## cubic carborundum in Pm-3n, No. 223, (1 1 0) facet
r2SCAN+rVV10 results
surface semilocal ionisation energy: 5.68 eV
surface semilocal electron affinity: 3.68 eV
experimental value: SiC (phase not stated): surface ionisation energy 6.46 eV (p-type; sum of electron affinity and band gap), surface electron affinity 4 eV

## monoclinic Rb₃NaMg₆Sn₂O₁₂ in C2/m, No. 12, (0 0 1) facet
r²SCAN results
surface semilocal ionisation energy: 1.23 eV
surface semilocal electron affinity: -2.71 eV

## monoclinic NaGeSbO₅ in C2/c, No. 15, (1 0 0) facet
r2SCAN+rVV10 results
remark: about 0.8 eV more on a face of like energy
surface semilocal ionisation energy: 7.63 eV
surface semilocal electron affinity: 4.54 eV

## CuGa3As2Te2 in P-4m2, (114) surface
r2SCAN+rVV10 results
surface semilocal ionisation energy: 4.66 eV
surface semilocal electron affinity: 4.11 eV

## triclinic TlTaF₈ in P-1, No. 2, (1 0 0) facet
r2SCAN+rVV10 results
surface semilocal ionisation energy: 10.60 eV
surface semilocal electron affinity: 6.67 eV